Calculations on CoGaRuZr (#129) with PBEsol yield a cell volume V (Z = 2) of 113.7 Å³ and a volume per atom of 14.21 Å³.

Calculations on In3Al4As3Sb4 (R3m) with PBE yield a cell volume V (hexagonal axes, 42 atoms) of 1253 Å³.

With PBE+SOC, we obtain for Mg (#225) a cell volume V of 91.66 Å³ and a number of atoms in the cell of 4.

Calculations on Mn2Na2Se3 (#15) with r²SCAN yield a cell volume V (56 atoms) of 1357 Å³ and a volume per atom of 24.23 Å³.

With HSEsol, we obtain for Pb (#139) a cell volume V (2 atoms) of 59.22 Å³ and a volume per atom of 29.61 Å³.

Calculations on B2Li7 (#59) with r²SCAN yield a cell volume V of 292.7 Å³ and a number of atoms in the cell of 18.

With r²SCAN, we obtain for Cd2B2O5 (P-1) a cell volume V (Z = 2) of 210.8 Å³ and a volume per atom of 11.71 Å³.

With HISS, we obtain for Al4MgY (#216) a cell volume V (24 atoms) of 469.4 Å³.

Calculations on AlCu2SSe2 (#9) with r²SCAN yield a cell volume V (Z = 4) of 483.1 Å³.

With r²SCAN, we obtain for C4K2Pd (#164) a cell volume V of 173.8 Å³ and a number of atoms in the cell of 7.

Calculations on Se2Si (#194) with rVV10 yield a cell volume V (6 atoms) of 128.7 Å³.

With r²SCAN, we obtain for P2Rb2Si (#72) a cell volume V of 597.7 Å³ and a number of atoms in the cell of 20.

Calculations on GaN with PBEsol yield a cell volume V of 45.54 Å³ and a number of formula units Z of 2.

With r2SCAN+rVV10, we obtain for Cl4Fr2Yb (#139) a cell volume V (Z = 2) of 499.9 Å³ and a volume per atom of 35.71 Å³.

With r²SCAN, we obtain for C3Si2 (#12) a cell volume V (Z = 4) of 199.2 Å³.

Calculations on AgGaOSe (#160) with PBE+D3(BJ) yield a cell volume V (hexagonal axes, Z = 3) of 202.5 Å³.